First-principles data

1. tetragonal F6 Ni1 Pd2 (space group P4_2/mnm, No. 136): DFT (r2SCAN) magnetic moment per atom 0.0 μB/atom
2. tetragonal Fe1 Mn1 Si2 Zr1 (space group I-4m2, No. 119): DFT (r2SCAN) magnetic moment per atom 1.0 μB/atom
3. rhombohedral Au1 Hg2 Ra4 Tl1 (space group R-3m, No. 166): DFT (r2SCAN) magnetic moment per atom 0.0 μB/atom
4. Zn2ZrON2 (space group P3m1): HSE06+D3 magnetic moment per atom 0.0 μB/atom
5. rhombohedral Be2 Ni1 O4 (space group R-3m, No. 166): r2SCAN+rVV10 magnetic moment per atom 0.0 μB/atom
6. monoclinic MgWO4: rev-vdW-DF2 magnetic moment per atom 0.0 μB/atom
7. AgNbO3 (space group C2/m): DFT (r2SCAN) magnetic moment per atom 0.0 μB/atom
8. monoclinic Mn1 Mo3 Sn1 V5 (space group Cm, No. 8): DFT (PBE) magnetic moment per atom 0.0 μB/atom
9. triclinic Cl4 Cs4 Se1 Sn1 (space group P-1, No. 2): r2SCAN+rVV10 magnetic moment per atom 0.0 μB/atom
10. monoclinic As2 Os1 Rh1 (space group P2_1/m, No. 11): DFT (r2SCAN) magnetic moment per atom 0.0 μB/atom
11. hexagonal Cs1 Pt1 Sb1 (space group P6_3/mmc, No. 194): DFT (PBE) magnetic moment per atom 0.0 μB/atom
12. Sr2CaTeO6 (space group Fm-3m): r2SCANh magnetic moment per atom 0.0 μB/atom